DFT results

r²SCAN+U gives trigonal Br$_{8}$CeCs$_{3}$Li$_{2}$ (space group No. 164) an energy above hull of 61 meV/atom and a density of 3.61 g/cm³.
r²SCAN+rVV10 predicts that orthorhombic Ba$_{2}$MnS$_{5}$Sc (space group No. 36) has a formation energy of -1.96 eV/atom.
r²SCAN predicts that orthorhombic In$_{4}$PtRuSr$_{2}$ (space group No. 38) has an electrons per atom (filled shells, In 5p) of 2.2 and a band centre from the Fermi level (filled shells, In 5p) of -2.59 eV.
r²SCAN predicts that La3MgO (space group Pm-3m) has a superconducting gap of 0.066 meV, a London penetration depth of 54 nm, a coherence length of 1200 nm, a Sommerfeld coefficient with phonon enhancement of 12 mJ/(K² mol of formula units), a states of both spins at Fermi level of 0.71 per eV per atom and a plasma energy of 4.4 eV.
r²SCAN+DMFT at 600 K with a fixed double counting predicts that rhombohedral H$_{6}$IrMn$_{2}$ (space group No. 166) (double counting: fixed, bands: r2scan, kelvin: 600) has a magnetic ions' share of the states at the poorer edge of the gap by DMFT, taken as 0 if there is no gap or a wide band sets it of 0.00 % and a mean lasting moment of the Mn atoms by DMFT of 4.04 μB.
r²SCAN+rVV10 with HSE06 band edges predicts that AlN(11$\bar{2}$0) on top of cubic ZrO$_{2}$(110), lattice match 3 has a valence offset (film less substrate) of 1.38 eV and a conduction offset (film less substrate) of 2.03 eV.
r²SCAN+SOC predicts that orthorhombic B$_{2}$MoTa (space group No. 38) has a volume of 10.7 Å³/atom.
r²SCAN predicts that monoclinic AsRhZr$_{2}$ (space group No. 11) has a field gradient Vzz (Rh) of 4.49 ×10²¹ V/m², a field gradient's asymmetry (Rh) of 0.37, a field gradient Vzz (As) of -2.06 ×10²¹ V/m², a field gradient's asymmetry (As) of 0.93, a quadrupole coupling size (As) of 15.5 MHz and a highest NQR line (As) of 8.80 MHz.
r²SCAN + spin-orbit coupling gives holes in Bi2Hg3S2Cl8 (space group C2/m) a Seebeck coefficient at 300 K (doping 1e+18 per cm³) of 667 μV/K, a Seebeck coefficient at 300 K (doping 1e+19 per cm³) of 469 μV/K, a Seebeck coefficient at 300 K (doping 1e+20 per cm³) of 271 μV/K and a Seebeck coefficient at 300 K (doping 1e+21 per cm³) of 82 μV/K.
r²SCAN+rVV10 with HSE06 band edges gives a sulfur-on-arsenic antisite (SAs) in tetragonal AsInS$_{4}$ (space group No. 82) (in the growth regime where the defect forms most readily) a formation energy with Fermi level in mid gap of 1.65 eV.
vdW-DF-cx predicts that tetragonal InRh$_{2}$Ti$_{2}$ (space group No. 127) has a density of states within about 0.2 eV of the Fermi level of 0.766 states/eV per atom.
DD-RSH-CAM gives ecandrewsite (O$_{3}$TiZn) (uniaxial [0001] strain of -1%) a calculated band gap of 5.99 eV. As measured, unstrained O3TiZn (R-3) has a band gap of 3.1 eV.
r²SCAN predicts that TeSe2 (space group C2) has a refractive indices for light polarised (at θ = 69° from z and φ = 180° from x) of 3.625, a refractive indices for light polarised (along b) of 3.629 and a refractive indices for light polarised (at θ = 21° from z and φ = 0° from x) of 4.616.
r²SCAN+U gives tetragonal MnO$_{2}$ (space group No. 84) a mean electron effective mass of 2.10 m_e.
r²SCAN gives monoclinic As$_{3}$Fe$_{2}$Se (space group No. 6) a net magnetic moment of 0.02 μB/atom.
r²SCAN predicts that La2O (space group Fd-3m) has a formation energy of -1.90 eV/atom.
r²SCAN predicts that Y6PdGe2 (space group P-62m) has a plasma frequency of 1.78 eV, a rms Fermi velocity of 2.05 ×10⁵ m/s, a resistivity times mean free path of 38.2 ×10⁻¹⁶ Ω m², a lowest plasma frequency of 1.16 eV, a highest plasma frequency of 2.60 eV and a resistivity times mean free path along best axis of 20.3 ×10⁻¹⁶ Ω m².
r²SCAN and r²SCAN+rVV10 predicts that orthorhombic Au$_{2}$GeS$_{4}$Sr (space group No. 23) has an electronic permittivity of 6.31, an ionic permittivity of 7.90, a refractive index of 2.51, a birefringence of 0.303, a reflectance below the gap of 0.185 and an electronic polarisability of 28.8 Å³ per formula unit.
r²SCAN with HSE06 band edges predicts that sulfur replacing fluorine (SF) in monoclinic F$_{2}$Ge$_{2}$Ho$_{3}$LiO$_{8}$ (space group No. 15) (remark: further charges may be stable) has a unpaired electrons (charge +3) of 0.00, a unpaired electrons (charge +1) of 0.00, a unpaired electrons (charge 0) of 1 and a unpaired electrons (charge -1) of 0.00.
r²SCAN gives Ca4Pd2Ag5 (space group P2/m) an elastic constant (C44) of 25.9 GPa, an elastic constant (C55) of 16.7 GPa, an elastic constant (C66) of 23.7 GPa, an elastic constant (C15) of -7.1 GPa, an elastic constant (C25) of 1.0 GPa and an elastic constant (C35) of -0.5 GPa.
HSE06 gives NbSiC2 (space group R3m) a calculated band gap of 0.00 eV.
r²SCAN gives orthorhombic BeH$_{4}$Rb$_{2}$ (space group No. 62) a mean electron effective mass of 0.79 m_e.
PBEsol gives the tetragonal Co$_{2}$InNb$_{2}$ (101) surface (space group No. 127) (thickness t = 4.2 Å) a surface energy of 2.29 J/m2.
r²SCAN predicts that tetragonal Cl$_{2}$F$_{4}$PdRb$_{2}$ (space group No. 139) has an electrons per atom (filled shells, F 2p) of 5.6 and a band centre from the valence band top (filled shells, F 2p) of -2.66 eV.
Boltzmann equation in r²SCAN predicts that tetragonal GdO$_{4}$V$_{2}$ (space group No. 141) has a share of the lattice thermal conductivity that is tunnelling between modes at 300 K by the Boltzmann equation in r2SCAN of 5.36 % and a mean width of the phonons, as a share of their frequency, in r2SCAN at 300 K of 1.4 %.
r²SCAN+rVV10 with HSE06 band edges predicts that iodine replacing selenium (ISe) in tetragonal BiIn$_{2}$Se$_{4}$ (space group No. 126) (in the growth regime where the defect forms most readily) (remark: further charges may be stable) has a formation energy with Fermi level in mid gap of 0.93 eV.
r²SCAN, from the optical spectrum gives cubic Mg$_{3}$Sn (space group No. 221) a plasma energy of the free electrons of 6.91 eV.
r²SCAN predicts that monoclinic CoIrLa$_{8}$Ni$_{2}$ (space group No. 10) has a width of hyperbolic range of 0.00 eV and a mean interband ε2 from 800 to 2500 nm of 36.
r²SCAN+rVV10 predicts that monoclinic Ge$_{2}$La$_{6}$SbTe$_{3}$ (space group No. 12) (remark: metallic, and in good metals electrons carry most of the heat) has a bulk over shear modulus of 1.72, a longitudinal sound speed of 4.09 km/s, a transverse sound speed of 2.34 km/s, a mean sound speed of 2.60 km/s, a Debye temperature of 241 K and a minimum lattice thermal conductivity of 0.47 W/(m K).
r²SCAN predicts that triclinic Ni$_{5}$Rh$_{2}$V$_{2}$ (space group No. 2) has a plasma frequency of 3.33 eV, a rms Fermi velocity of 2.34 ×10⁵ m/s, a resistivity times mean free path of 11.3 ×10⁻¹⁶ Ω m², a lowest plasma frequency of 2.57 eV, a highest plasma frequency of 3.88 eV and a resistivity times mean free path along best axis of 8.65 ×10⁻¹⁶ Ω m².
r²SCAN+rVV10 predicts that P63/mmc Nd(0001) on Cmcm NaAlF4(010) has a shortest distance across of 2.64 Å and an interface dipole of 2.21 eV.
r²SCAN+rVV10 predicts that PbCu6O2(SeO3)2Cl5 (space group C2/m) has an electron mass (along b) of 2.4 m_e, an electron mass (normal to the bc plane) of 17 m_e and an electron mass (along c) of 23 m_e.